DFT results

We ran r2SCAN on F1 Mn1 P1 Sr1 (space group P4/nmm, #129) (at T = 600 K) and found that its lattice thermal conductivity (a) is 4.7 W/(m K), its lattice thermal conductivity (b) is 4.7 W/(m K) and its lattice thermal conductivity (c) is 2.5 W/(m K).

When Ni25Si9 (space group P-3) is calculated with r2SCAN, the resistivity times mean free path along worst axis is 25.2 ×10⁻¹⁶ Ω m².

When O1 Se3 Te1 (space group P1, #1) (biaxially strained by +1% in the (010) plane) is calculated with HSE06, the theoretical smallest direct gap is 2.284 eV.

When Ag1 Cu2 (space group I4/mmm, #139) is calculated with r2SCAN, the states at the Fermi level is 0.30 per eV per atom.